Computed values

- LiAgB2S4 (I-4): r2SCAN volume of the conventional unit cell 248.3 Å³, number of formula units Z 2
- ordered Ba$_{0.5}$Sr$_{0.5}$F$_2$ (P4/mmm): TPSS conventional cell volume 111.2 Å³, number of atoms in the cell 6, volume per atom 18.53 Å³
- silicon phosphide (SiP) (C2/m): r2SCAN+rVV10 conventional cell volume 497.0 Å³, number of atoms in the cell 24
- LaTiY$_2$O$_6$ (P3m1): MACE-MPA-0 (machine-learned potential) cell volume 135.9 Å³, number of atoms in the cell 10
- Cd$_{10}$Se$_8$TeS (C222): Stillinger-Weber (force field) cell volume 1119 Å³, number of formula units Z 2
- NaNb$_2$O$_4$Br$_3$ (Cmm2): r2SCAN conventional cell volume 442.6 Å³, number of atoms in the cell 20
- Ga$_3$CrTe$_6$ (P2/c): r2SCAN+rVV10 volume of the conventional unit cell (40 atoms) 1195 Å³
- AlGa$_5$As$_6$ (P31m): MS2 volume of the unit cell (Z = 1) 275.6 Å³
- ZrTa$_2$C$_2$ (R$\bar{3}$m): r2SCAN unit-cell volume (hexagonal axes) 202.7 Å³, number of formula units Z 3, volume per atom 13.51 Å³
- sodium titanium disulfide (NaTiS$_2$) (R$\bar{3}$m): PET-OMat-S (machine-learned potential) unit cell volume (hexagonal axes, 12 atoms) 221.9 Å³
- Ag2CuSn (P21/m): PET-OMAD-S (machine-learned potential) volume of the unit cell 133.8 Å³, number of atoms in the cell 8
- silver gallium sulfide (AgGaS$_2$) (R3m): vdW-DF3-opt1 unit cell volume (hexagonal axes, Z = 3) 226.1 Å³, volume per atom 18.84 Å³